r²SCAN run on Cu2MgCr4S8 (space group No. 166) finished: electron effective mass for density of states calculations = 1.1 m_e, effective DOS N_c (T = 300 K) = 2.7e+19 cm⁻³, energy difference from the first conduction band to the next with the same spin = 0.54 eV, separation between E_c↑ and E_c↓ = 0.28 eV, hole eff. mass = 2.5 m_e, density-of-states mass m_d* for holes = 3.3 m_e
r2SCAN+rVV10 run on Tl2Pm2US6 (space group No. 12) finished: electron effective mass for density of states calculations = 3.9 m_e, effective DOS N_c (T = 300 K) = 2e+20 cm⁻³, energy difference from the first conduction band to the next with the same spin = 0.23 eV, hole eff. mass = 23 m_e, density-of-states mass m_d* for holes = 12 m_e, effective density of states at the valence band edge at 300 K = 1.1e+21 cm⁻³